Calculated properties

LaBi3Mn8O20 in Pm, No. 6 was studied in r2SCAN+U, where its DOS effective mass md* of the conduction band equals 3.7 m0, its 300 K effective density of conduction-band states NC equals 1.8e+20 cm⁻³, its splitting between the lowest CB and the next like-spin CB equals 0.10 eV, its mh equals 12 m0, its hole density-of-states effective mass equals 5.8 m0 and its hole effective density of states (Nv) at 300 K equals 3.5e+20 cm⁻³.
Within r²SCAN, Rb2ZnSn in Cmcm, No. 63 is found to have a DOS effective mass md* of the conduction band of 1.1 m0, a 300 K effective density of conduction-band states NC of 2.8e+19 cm⁻³, an energy separation between the two lowest conduction bands of 0.29 eV, a mh of 1.2 m0, a hole density-of-states effective mass of 1.5 m0 and a hole effective density of states (Nv) at 300 K of 4.4e+19 cm⁻³.
Within r2SCAN+rVV10, InSbS3 in Pnma, No. 62 is found to have a DOS effective mass md* of the conduction band of 0.78 m0, a 300 K effective density of conduction-band states NC of 1.7e+19 cm⁻³, an energy separation between the two lowest conduction bands of 0.28 eV, a mh of 1.4 m0, a hole density-of-states effective mass of 4.7 m0 and a hole effective density of states (Nv) at 300 K of 2.5e+20 cm⁻³.
Na4RuH6 in R-3c was studied in r²SCAN, where its DOS effective mass md* of the conduction band equals 1.4 m0, its 300 K effective density of conduction-band states NC equals 4.1e+19 cm⁻³, its energy separation between the two lowest conduction bands equals 0.00 eV, its mh equals 14 m0, its hole density-of-states effective mass equals 27 m0 and its hole effective density of states (Nv) at 300 K equals 3.5e+21 cm⁻³.